Computed values

Crystal; Space group; Functional; Remark; Result
SnSi5 (tin silicide); Imm2; DFT-PBEsol; -; lowest optical-branch frequency at the BZ center (negative for an imaginary mode) 83.62 1/cm
vertical BiOCl/ZrNI heterostructure of monolayers; -; r2SCAN+rVV10 with HSE06 band edges; this method failed a lab check: barrier for holes; valence band offset (ZrNI relative to BiOCl) 2.83 eV